Calculated properties

* Sr3Pt (P6_322, no. 182): r2SCAN shear modulus 11.8 GPa, Young's modulus 30.0 GPa, Poisson ratio 0.26, density 4.48 g/cm³, hydrostatic bulk modulus 21.1 GPa, universal anisotropy index 0.06